First-principles data

[r2SCAN meta-GGA] LaScO₂S in P4mm: Fröhlich coupling constant α for electrons = 2.07, electron polaron binding energy E_p = 130 meV, electron polaron effective mass = 1.4 m_e, Fröhlich coupling constant α for holes = 2.30, stabilisation energy of the hole polaron = 144 meV, h⁺ polaron eff. mass = 2.0 m_e
[r²SCAN+U] CuP₂O₆ in C2/c: molecular-field ordering temperature = 3.3 K, T_CW = -3.0 K, total magnon bandwidth W_mag = 1.8 meV, spin-wave velocity along the fastest direction = 1.2 km s⁻¹, lowest magnon velocity = 0.05 km s⁻¹
[r²SCAN+rVV10] rhombohedral NaRhO₂ (101̄4) with a tetragonal CoPt (001) overlayer: closest atomic contact across the interface = 1.90 Å, dipole-induced potential shift at the interface = 0.58 eV
[r²SCAN+rVV10] La₂GeI₂ in R3̄m: modulus of rigidity = 14.1 GPa, tensile modulus = 35.4 GPa, Poisson's ratio = 0.26, crystallographic density D_x = 5.35 g/cm3, modulus of hydrostatic compression = 22.9 GPa, A^U = 1.4
[r2SCAN meta-GGA] LaAu₂BiS₄ in P2/m: volume = 23.3 Å^3/atom
[SCAN] davemaoite (CaSiO₃) in Pm3̄m: formation energy = -3.16 eV atom⁻¹; vs observed: CaSiO3 (phase not stated): formation enthalpy = -3.3889 eV/atom (single crystal, 298 K)
[r2SCAN meta-GGA] Mg₂Ag₂Zn₃ in C2/m: elastic constant C11 = 76.3 GPa, elastic constant C12 = 43.3 GPa, elastic constant C13 = 62.3 GPa, elastic constant C22 = 127 GPa, elastic constant C23 = 63.3 GPa, elastic constant C33 = 124 GPa
[r2SCAN meta-GGA] CaLaY₂ in R3̄m: η_Q(Y) = 0.00
[r2SCAN meta-GGA] MgAl10O16 in R3m: Kurtz–Perry effective second-harmonic generation coefficient d_KP = 0.10 pm/V, largest nonlinear optical coefficient d with fundamental and second harmonic polarised in the same direction = 0.15 pm/V, Miller's rule coefficient Δ = 0.013 pm/V
[r2SCAN meta-GGA] Co₂Pt, (001) slab, t ≈ 11 Å, outermost Co atoms replaced with Fe: electronic density of states near the Fermi level (within about 0.2 eV) = 0.786 states/eV per atom, largest local spin magnetic moment μ_spin = 3.231 μB
[r²SCAN+rVV10] UP₂S₆ in P4₂/m: net spin moment = 0.22 Bohr magnetons per atom
[r²SCAN+rVV10] MnCr₂Te₆ in C2/m: principal component of the electric field gradient at the manganese site = 0.30 ×10²¹ V/m², η_Q(Mn) = 0.46, abs(C_Q) for Mn = 2.37 MHz, highest-frequency Mn NQR line = 0.685 MHz, principal component of the electric field gradient at the chromium site = 0.10 ×10²¹ V/m², η_Q(Cr) = 0.74
[r²SCAN + SOC] BaSn2O3 in Imma, holes (remark: The undoped crystal's own electrons and holes change the coefficient by 10 μV/K or more up to 10¹⁸ per cm³ at 900 K, and the second set's often at heavier doping and lower temperature too. Those values hang on the gap, and on giving electrons and holes the same relaxation time. r2SCAN usually makes a gap too narrow. HSE06 gives these bands a gap of 1.28 eV): largest ratio of power factor to scattering time at 300 K = 8.3 ×10¹⁰ W/(m K² s), largest ratio of power factor to scattering time at 600 K = 21 ×10¹⁰ W/(m K² s), largest ratio of power factor to scattering time at 900 K = 32 ×10¹⁰ W/(m K² s)
[GGA-PBEsol] ordered Mg₀.₅Hg₀.₅S in Cm: m_e* = 0.16 m_e
[HSE06 hybrid DFT] RbTbSnBr₆ in P312 (remark: 4f levels left out): theoretical energy band gap = 4.21 eV
[r²SCAN+rVV10 shifted to the HSE06 gap] C₇H₆Cl₂N₂S in P1̄: refractive index for 589 nm light polarised at an angle of 47° to the b-axis = 1.67, refractive index for 589 nm light polarised at an angle of 43° to the b-axis = 1.91, principal refractive index at 589 nm (axis inclined 33° to c) = 2.13
[r2SCAN meta-GGA] hexagonal La2O3 in P-3m1, Al on La's site next to Si on La's site: binding energy E_b for (Al_La–Si_La)⁺² from Al_La⁺¹ + Si_La⁺¹ (positive = bound) = 0.00 eV, binding energy E_b for (Al_La–Si_La)⁺¹ from Al_La⁰ + Si_La⁺¹ (positive = bound) = -0.04 eV, binding energy E_b for (Al_La–Si_La)⁻¹ from Al_La⁰ + Si_La⁻¹ (positive = bound) = 0.52 eV
[r²SCAN+rVV10] α-CaF₂ (111) with an α-Co₂Si (100) overlayer (remark: this method failed a lab check: work of separation): ideal work of separation (W_sep) = 1.36 J/m^2
[r2SCAN meta-GGA] Hf₂RuPdSb₂ in I4̄2d: elastic constant C11 = 222 GPa, elastic constant C12 = 108 GPa, elastic constant C13 = 108 GPa, elastic constant C33 = 227 GPa, elastic constant C44 = 71.4 GPa, elastic constant C66 = 70.1 GPa
[Boltzmann equation in r²SCAN] Ge7Se in P2/m, temperature: 300 (remark: without scattering by electrons): BTE-calculated mean phonon thermal conductivity κ_ph at 300 K using the r²SCAN functional = 10.98 W/(m K), r2SCAN phonon thermal conductivity κ_ph in the direction of poorest heat conduction at 300 K = 4.69 W/(m K), r2SCAN anisotropy ratio (max/min) of the lattice thermal conductivity κ_L at 300 K = 3.9
[r2SCAN meta-GGA] Li3CaP2 in Immm: m*_DOS (electrons) = 1.8 m_e, effective density of states in the conduction band at 300 K = 5.9e+19 cm⁻³, energy of the next conduction band above the lowest one = 1.45 eV, effective hole mass = 0.62 m_e, valence band DOS mass = 1.5 m_e, 300 K effective density of valence-band states N_V = 4.7e+19 cm⁻³
[r²SCAN+rVV10] CsSmSiS₄ in P2₁2₁2₁, temp. 600 K: lattice thermal conductivity κ_L of an individual 100 nm crystallite along the a axis = 0.50 W/(m K), intragranular κ_lat along the b axis (grain size 100 nm) = 0.73 W/(m K), κ_L along c in a single 100 nm grain = 0.29 W/(m K)
[r²SCAN+rVV10 with HSE06 band edges] C8H8Cu2N8 in P21/c, C vacancy, site 4e at 0.44 0.56 0.8: unpaired-spin count for q = 0 = 0.00, unpaired-spin count for q = -1 = 1
[r2SCAN meta-GGA] Y₂ScAuC in P4/mmm: magnetization = 0.032 T, P(E_F) = -25 %
[r2SCAN meta-GGA] CsCl-type ZrCo(100) surface, Zr-terminated, with Co beneath and, on the other side, Co-terminated, with Zr beneath: average surface energy = 2.39 J/m^2, mean direction-averaged surface stress (tensile positive) = 1.5 N/m
[r2SCAN meta-GGA] CaSeO₃ in P2₁/m: formation energy = -1.99 eV atom⁻¹
[SCAN] Ni2PdIn in P4/mmm: formation energy = -0.15 eV atom⁻¹
[HSE06 hybrid DFT] Ag10Ru(PO4)4F in C2: theoretical direct band gap = 2.10 eV
[r²SCAN+rVV10] Na₂Pb₃PuS₆ in C2/m: energy above the convex hull = 10 meV atom⁻¹, cohesive energy = 3.98 eV atom⁻¹, crystallographic density D_x = 6.27 g/cm3, formation energy with SOC = -1.111 eV atom⁻¹
[PET-MAD-S 1.6+D3(BJ) (machine-learned potential)] MgZrTeO₆ in P312, biaxially strained by +1% in the (112̄0) plane: strain energy E_s = 1.482 meV atom⁻¹, ⟨σ_∥⟩ (tension positive) = 1.893 GPa
[r2SCAN meta-GGA] Y2PdSi2 in C2/m: elastic constant C11 = 174 GPa, elastic constant C12 = 82.0 GPa, elastic constant C13 = 66.0 GPa, elastic constant C22 = 187 GPa, elastic constant C23 = 56.6 GPa, elastic constant C33 = 181 GPa
[r2SCAN meta-GGA] Ba2Sr4Ca3 in Fmmm: Ca–Ca nearest-neighbor distance = 3.69 Å, Sr–Sr nearest-neighbor distance = 3.94 Å, nearest-neighbour bond length d(Ba–Ca) = 4.37 Å